{"formula": "Al6Se5S", "sg": "No. 156", "xc": "EV93", "electron effective mass m* [m_0]": 0.58}
{"formula": "Ba4Cr2NbS9", "sg": "No. 150", "xc": "DFT (r2SCAN)", "energy above the convex hull [meV atom⁻¹]": 0.0, "atomization energy per atom [eV atom⁻¹]": 4.83, "crystal density [g/cm³]": 4.43}